Lead-site scandium (Sc_Pb) in β-PbO2 [P4_2/mnm] (1 in 8) was studied in PBEsol+U+SOC (remark: doubtful), where its net spin magnetisation per cell equals 0.007 μ_B and its maximum atom-resolved spin moment equals 0.001 μ_B.

Within r2SCAN+rVV10, Ag2GeTe3 [Imm2] is found to have a wavelength of the dip in reflectivity of 620 nm and a dip reflectance of 27 %.

Within r2SCAN meta-GGA, Ag3PO4 [Pmn21] is found to have a Pugh's ductility index (B/G) of 8.26, a longitudinal wave velocity of 3.72 km/s, a transverse elastic wave velocity vt of 1.20 km/s, an average elastic wave velocity vm of 1.37 km/s, a Debye temperature of 169 K and a lower limit of lattice thermal conductivity of 0.58 W/m-K.

Within BLYP, Ba3Sr2Ti5O15 [C2/m] is found to have an a-axis length of 17.079 angstrom, a lattice parameter b of 5.698 angstrom, a lattice constant c of 6.980 angstrom and a beta of 105.80 deg.

Li4PoO4 [Cmcm] was studied in r2SCAN shifted to the HSE06 gap, where its refractive index n (λ → ∞) equals 2.02, its optical permittivity ε_opt equals 4.07, its refractive index at a wavelength of 589 nm equals 2.10, its long-wavelength birefringence equals 0.124, its birefringence Δn at 589 nm equals 0.136 and its Vd equals 15.

MoCuNi2 [Pmm2] was studied in mTASK, where its density of states within about 0.2 eV of the Fermi energy equals 0.914 states/eV per atom and its mean magnitude of the group velocity on the Fermi surface equals 3.093 10⁵ m/s.

amorphous Al39Sn39Zn22 oxide was studied in r2SCAN with HSE06's shift (remark: a learned potential made the glass), where its refractive index (633 nm) equals 1.902.

Rb2I2Br3Cl [R3m] was studied in HISS, where its calculated bandgap energy equals 3.24 eV.

MgIn2S4 [P4122] was studied in G0W0 from r2SCAN (with r2SCAN's spin-orbit coupling added), where its calculated minimum direct band gap (G0W0+SOC) equals 2.51 eV and its calculated Eg,dir − Eg (G0W0+SOC) equals 0.11 eV.

K4ZnBi2 [C222_1] was studied in r2SCAN+rVV10 and r2SCAN, where its strongest IR peak position equals 254 cm^-1, its integrated intensity of the strongest infrared absorption band equals 155 km/mol, its total infrared absorption intensity equals 602 km/mol and its max. polar LO freq. equals 261 cm^-1.

Within r2SCAN meta-GGA, Mg5IrAu2 [Pbam] is found to have a Fermi-level density of states of 0.22 per eV per atom.

Within SevenNet-0 (machine-learned potential), Hf4CN [Cmmm] is found to have a lowest zone-center optical phonon frequency (negative if imaginary) of -29.83 cm^-1.